{"compound": "Bi2CoSnO6", "space_group": "P21/c", "method": "r2SCAN+U", "bulk modulus divided by modulus of rigidity": 2.63, "longitudinal sound velocity [km/s]": 5.10, "sound velocity vT (shear mode) [km/s]": 2.56, "average sound velocity [km/s]": 2.87, "Debye temperature [K]": 365, "minimum lattice thermal conductivity [W/m·K]": 1.0}